First-principles data

According to r²SCAN+rVV10, Fm-3m PbSe(100) on F-43m BAs(100) has an interface dipole Δ of -0.701 eV.